We ran SevenNet-l3i5 (machine-learned potential) on Ni2InBi (space group Pmn21) and found that its unit cell volume (Z = 2) is 141.9 Å³.

When TaCoNi2 (space group P4/mmm, No. 123) is calculated with OFR2, the unit cell volume is 47.10 Å³, the number of atoms in the cell is 4 and the volume per atom is 11.78 Å³.

When Sc5As4Te (space group Immm) is calculated with LDA, the unit-cell volume is 401.4 Å³ and the number of atoms in the cell is 20.

When MgTiZr2C (space group P4/mmm, No. 123) is calculated with PET-OMAD-S (machine-learned potential), the volume of the conventional unit cell (Z = 1) is 87.51 Å³ and the volume per atom is 17.50 Å³.